Computed values

Q: What does r2SCAN with HSE06 band edges give for an As vacancy (V_As) in nowackiite (Cu₆Zn₃As₄S₁₂) (site 9b at 0.16 0.12 1.0, in the growth that favours it most)?
A: The ΔEf(q = +1) with the Fermi energy at the VBM is 1.97 eV, the ΔEf(q = -2) with the Fermi energy at the VBM is 3.10 eV and the ΔEf(q = -3) with the Fermi energy at the VBM is 4.68 eV.

Q: What does r2SCAN+rVV10 with HSE06 band edges give for a H interstitial defect (Hᵢ) in wurtzite GaSb (in the growth that favours it most)?
A: The ΔEf(q = +1) with the Fermi energy at the VBM is 1.87 eV and the ΔEf(q = -1) with the Fermi energy at the VBM is 2.12 eV.

Q: What does r2SCAN+rVV10 with HSE06 band edges give for a Se vacancy (V_Se) in NaSmSe₂ [R-3m, #166] (in the growth that favours it most) (remark: further charges may be stable)?
A: The ΔEf(q = +2) with the Fermi energy at the VBM is -2.38 eV, the ΔEf(q = +1) with the Fermi energy at the VBM is -0.80 eV and the ΔEf(q = 0) with the Fermi energy at the VBM is 1.59 eV.

Q: What does r2SCAN with HSE06 band edges give for Co on Al's site in Al4C2SeS [I-4] (in the growth that favours it most)?
A: The ΔEf(q = +2) with the Fermi energy at the VBM is 2.16 eV, the ΔEf(q = +1) with the Fermi energy at the VBM is 2.38 eV, the ΔEf(q = 0) with the Fermi energy at the VBM is 3.04 eV, the ΔEf(q = -1) with the Fermi energy at the VBM is 4.67 eV and the ΔEf(q = -2) with the Fermi energy at the VBM is 7.76 eV.

Task: estimate the r2SCAN with HSE06 band edges result for substitutional P on the Si site (P_Si) in X1-Lu₂SiO₅ (in the growth that favours it most).
Answer: ΔEf(q = +1) with the Fermi energy at the VBM -3.40 eV and ΔEf(q = -1) with the Fermi energy at the VBM 6.54 eV

Q: What does r2SCAN+rVV10 with HSE06 band edges give for an Al vacancy (V_Al) in In₃AlSb₄ [P-43m, #215] (in the growth that favours it most)?
A: The ΔEf(q = -3) with the Fermi energy at the VBM is 3.44 eV.

Task: estimate the r2SCAN with HSE06 band edges result for O on N's site in SiN2 [Pa-3] (in equilibrium with the phases into which the crystal would decompose).
Answer: ΔEf(q = +1) with the Fermi energy at the VBM 0.53 eV, ΔEf(q = 0) with the Fermi energy at the VBM 2.26 eV and ΔEf(q = -1) with the Fermi energy at the VBM 4.84 eV

Q: What does r2SCAN with HSE06 band edges give for a H interstitial defect (Hᵢ) in enargite-type Cu₃SbS₄ (in the growth that favours it most) (remark: further charges may be stable)?
A: The ΔEf(q = -1) with the Fermi energy at the VBM is 1.58 eV.